Simulation summary

| Compound | Space group | Case | Theory | Remark | Result |
|---|---|---|---|---|---|
| MgZn2N2 | P-3m1 | - | r²SCAN | - | D_calc 5.60 g/cm^3; E_hull (compound itself excluded from the hull) 30 meV/atom; cohesive energy per atom 3.17 eV per atom |
| Sc4Mg3Pd | P4/mmm, No. 123 | - | r²SCAN | - | g(EF) 0.69 per eV per atom |
| Nb6FeRh | Pm-3 | - | BEEF-vdW | - | bulk modulus K 196 GPa |
| C18H12F4 | P-1, No. 2 | - | r2SCAN+rVV10 | - | electron DOS mass mde 5.8 m_0; 300 K effective density of conduction-band states NC 3.5e+20 per cm³; splitting between the lowest and second-lowest conduction bands 1.04 eV; valence-band hole effective mass 0.84 m_0; m*_DOS,h 1.8 m_0; effective density of states for holes at T = 300 K 6.2e+19 per cm³ |
| ordered GaSb0.75As0.25 | P-43m, No. 215 | C_{Sb} defect, in the growth limit that most favours this defect | r2SCAN+rVV10 with HSE06 band edges | - | E_f(q = 0, EF = E_VBM) 2.11 eV; E_f(q = -1, EF = E_VBM) 2.13 eV |
| zinc-blende Si0.5Ge0.5 | - | V_{Ge}–B_{Si}, ordered alloy | HSE06 | B_Si–v_Ge(0) can rearrange into a lower defect; B_Si–v_Ge(-1) can rearrange into a lower defect | (1-/0) CTL above the VBM 0.47 eV; (1-/0) CTL below the CBM 0.63 eV |
| ordered Cs2Te0.5Se0.5 | P4/mmm, No. 123 | - | r2SCAN+rVV10 | - | formation energy relative to the convex hull 25 meV/atom; cohesive energy per atom 2.65 eV per atom; D_calc 3.85 g/cm^3; formation energy per atom including spin-orbit coupling -1.262 eV per atom |
| Sr4MnAs4 | P42/nmc, No. 137 | - | r2SCAN+rVV10 | - | elastic modulus c11 74.0 GPa; elastic modulus c12 39.5 GPa; elastic modulus c13 26.3 GPa; elastic modulus c33 84.6 GPa; elastic modulus c44 21.6 GPa; elastic modulus c66 36.7 GPa |